First-principles data

At the r²SCAN+rVV10 level, antifluorite lithium selenide shows a unit cell volume of 211.9 Å³, a number of formula units Z of 4 and a volume per atom of 17.66 Å³.

According to GFN1-xTB (tight binding), RuNi₇Si₈ (Cm, #8) (remark: doubtful: it relaxed to a cell whose proportions differ from the given one's by over 8%) has a volume of the conventional unit cell (Z = 2) of 449.7 Å³ and a volume per atom of 14.05 Å³.

At the GGA-PBEsol level, Cs2KCrF6 (Fm-3m) shows a conventional cell volume (40 atoms) of 714.2 Å³.

At the PET-OMat-S (machine-learned potential) level, ordered Ta₀.₅Nb₀.₅As (Imm2, #44) shows a unit cell volume of 142.0 Å³ and a number of atoms in the cell of 8.

At the rVV10 level, cadmium thioaluminate (CdAl₂S₄) (R3̄m, #166) shows a unit cell volume (hexagonal axes) of 461.8 Å³, a number of formula units Z of 3 and a volume per atom of 21.99 Å³.

According to HSE, LaHgHfSb3 (P21/m) has a unit cell volume (Z = 2) of 327.2 Å³.

At the r²SCAN+rVV10 level, Ag₂HgSnS₄ (I4̄2m, #121) shows a unit cell volume of 389.0 Å³, a number of formula units Z of 2 and a volume per atom of 24.31 Å³.

At the GGA-PBEsol level, CdMg₃SeTe₃ (P3m1, #156) shows a cell volume of 253.4 Å³ and a number of formula units Z of 1.

At the BEEF-vdW level, La₄PdCuZn₂ (P6̄m2, #187) shows a unit cell volume of 222.0 Å³ and a number of formula units Z of 1.

At the GGA-PBEsol level, AlAu (Cm, #8) shows a unit-cell volume (Z = 6) of 196.4 Å³.

According to r²SCAN+rVV10, barium metasilicate (BaSiO₃) (P2₁2₁2₁, #19) has a unit cell volume (20 atoms) of 315.8 Å³.

At the HSE level, WRu₃ (I4/mmm, #139) shows a cell volume (Z = 2) of 111.0 Å³ and a volume per atom of 13.87 Å³.